First-principles data

Mg14CoCrO16 (space group Pmmm, orthorhombic) by r2SCAN+U -> E above hull 53 meV/atom, DOS(EF) 0.05 per eV per atom, band-structure Sommerfeld coefficient γ_band 3.8 mJ/(mol K²), volumetric mass density 3.93 g/cm^3